Calculated properties

PET-MAD, anharmonic (SCPH), on a structure that the potential relaxed and DFT didn't predicts that sodium copper selenide (NaCuSe) [P4/nmm] (temperature: 300) has a lowest static frequency in the superlattice at 300 K by SCPH in a learned potential of 31 cm⁻¹, a static frequency of the softest mode that doubles the cell at 300 K by SCPH in a learned potential of 31 cm⁻¹, an anharmonicity σ at 300 K by SCPH in a learned potential of 0.42, a vibrational free energy at 300 K by SCPH in a learned potential of -44.0 meV per atom and a temperature from which it is stable by SCPH in a learned potential of 0.0 K.

PET-OMat, anharmonic (SCPH) (on a structure that the potential relaxed and DFT didn't) gives LiBaI3 [Cmcm] (temperature: 300) a lowest static frequency in the superlattice at 300 K by SCPH in a learned potential of -42 cm⁻¹, a static frequency of the softest mode that doubles the cell at 300 K by SCPH in a learned potential of -42 cm⁻¹, a static frequency of the lowest optical mode at Γ, if it's polar, at 300 K by SCPH in a learned potential of -33 cm⁻¹ and an anharmonicity σ at 300 K by SCPH in a learned potential of 0.52.

PET-OMAD, anharmonic (SCPH) (on a structure that the potential relaxed and DFT didn't) predicts that bismuth indium telluride (BiInTe2) [R-3m] (temperature: 300) has a lowest static frequency in the superlattice at 300 K by SCPH in a learned potential of 20 cm⁻¹, a static frequency of the softest mode that doubles the cell at 300 K by SCPH in a learned potential of 30 cm⁻¹, a static frequency of the lowest optical mode at Γ, if it's polar, at 300 K by SCPH in a learned potential of 58 cm⁻¹, an anharmonicity σ at 300 K by SCPH in a learned potential of 0.33, a vibrational free energy at 300 K by SCPH in a learned potential of -84.8 meV per atom and a temperature from which it is stable by SCPH in a learned potential of 0.0 K.

PET-OMat, anharmonic (SCPH) (on a structure that the potential relaxed and DFT didn't) gives thallium indium chloride (TlInCl2) [Fm-3m] (temperature: 300) a lowest static frequency in the superlattice at 300 K by SCPH in a learned potential of -11 cm⁻¹, a static frequency of the softest mode that doubles the cell at 300 K by SCPH in a learned potential of -11 cm⁻¹, a static frequency of the lowest optical mode at Γ, if it's polar, at 300 K by SCPH in a learned potential of 14 cm⁻¹ and an anharmonicity σ at 300 K by SCPH in a learned potential of 0.77.

PET-MAD, anharmonic (SCPH), on a structure that the potential relaxed and DFT didn't predicts that Ca2SF2 [P-3m1] (temperature: 300) has a lowest static frequency in the superlattice at 300 K by SCPH in a learned potential of 51 cm⁻¹, a static frequency of the softest mode that doubles the cell at 300 K by SCPH in a learned potential of 91 cm⁻¹, an anharmonicity σ at 300 K by SCPH in a learned potential of 0.27, a vibrational free energy at 300 K by SCPH in a learned potential of 7.0 meV per atom and a temperature from which it is stable by SCPH in a learned potential of 0.0 K.

PET-OMAD, anharmonic (SCPH), on a structure that the potential relaxed and DFT didn't gives hexagonal Pd2As (temperature: 300) a lowest static frequency in the superlattice at 300 K by SCPH in a learned potential of 30 cm⁻¹, a static frequency of the softest mode that doubles the cell at 300 K by SCPH in a learned potential of 30 cm⁻¹, an anharmonicity σ at 300 K by SCPH in a learned potential of 0.34, a vibrational free energy at 300 K by SCPH in a learned potential of -43.8 meV per atom and a temperature from which it is stable by SCPH in a learned potential of 0.0 K.

PET-OMat, anharmonic (SCPH) (on a structure that the potential relaxed and DFT didn't) predicts that Na2NiF6 [R-3] (temperature: 300) has a lowest static frequency in the superlattice at 300 K by SCPH in a learned potential of -31 cm⁻¹, a static frequency of the softest mode that doubles the cell at 300 K by SCPH in a learned potential of -31 cm⁻¹ and an anharmonicity σ at 300 K by SCPH in a learned potential of 0.32.

PET-OMAD, anharmonic (SCPH), on a structure that the potential relaxed and DFT didn't gives barium palladium sulfide (BaPdS2) [Cmcm] (temperature: 300) a lowest static frequency in the superlattice at 300 K by SCPH in a learned potential of 24 cm⁻¹, a static frequency of the softest mode that doubles the cell at 300 K by SCPH in a learned potential of 32 cm⁻¹, a static frequency of the lowest optical mode at Γ, if it's polar, at 300 K by SCPH in a learned potential of 52 cm⁻¹, an anharmonicity σ at 300 K by SCPH in a learned potential of 0.24, a vibrational free energy at 300 K by SCPH in a learned potential of -27.9 meV per atom and a temperature from which it is stable by SCPH in a learned potential of 0.0 K.

PET-OMAD, anharmonic (SCPH) (on a structure that the potential relaxed and DFT didn't) predicts that cesium tin iodide (CsSnI3) [Pm-3m] (temperature: 300) has a lowest static frequency in the superlattice at 300 K by SCPH in a learned potential of -12 cm⁻¹, a static frequency of the softest mode that doubles the cell at 300 K by SCPH in a learned potential of -12 cm⁻¹, a static frequency of the lowest optical mode at Γ, if it's polar, at 300 K by SCPH in a learned potential of 23 cm⁻¹, an anharmonicity σ at 300 K by SCPH in a learned potential of 0.63 and a temperature from which it is stable by SCPH in a learned potential of 690 K.

PET-OMAD, anharmonic (SCPH) (on a structure that the potential relaxed and DFT didn't) predicts that cesium calcium bromide (CsCaBr3) [Pm-3m] (temperature: 300) has a lowest static frequency in the superlattice at 300 K by SCPH in a learned potential of -9 cm⁻¹, a static frequency of the softest mode that doubles the cell at 300 K by SCPH in a learned potential of -9 cm⁻¹, a static frequency of the lowest optical mode at Γ, if it's polar, at 300 K by SCPH in a learned potential of 37 cm⁻¹, an anharmonicity σ at 300 K by SCPH in a learned potential of 0.42 and a temperature from which it is stable by SCPH in a learned potential of 420 K.

PET-OMAD, anharmonic (SCPH), on a structure that the potential relaxed and DFT didn't predicts that intermetallic LiReIr4Zn2 [P-6m2] (temperature: 300) has a lowest static frequency in the superlattice at 300 K by SCPH in a learned potential of 13 cm⁻¹, a static frequency of the softest mode that doubles the cell at 300 K by SCPH in a learned potential of 13 cm⁻¹, an anharmonicity σ at 300 K by SCPH in a learned potential of 0.20, a vibrational free energy at 300 K by SCPH in a learned potential of -22.8 meV per atom and a temperature from which it is stable by SCPH in a learned potential of 0.0 K.

PET-OMAD, anharmonic (SCPH), on a structure that the potential relaxed and DFT didn't gives AlSrSiH [P3m1] (temperature: 300) a lowest static frequency in the superlattice at 300 K by SCPH in a learned potential of 49 cm⁻¹, a static frequency of the softest mode that doubles the cell at 300 K by SCPH in a learned potential of 88 cm⁻¹, a static frequency of the lowest optical mode at Γ, if it's polar, at 300 K by SCPH in a learned potential of 152 cm⁻¹, an anharmonicity σ at 300 K by SCPH in a learned potential of 0.31, a vibrational free energy at 300 K by SCPH in a learned potential of 38.6 meV per atom and a temperature from which it is stable by SCPH in a learned potential of 0.0 K.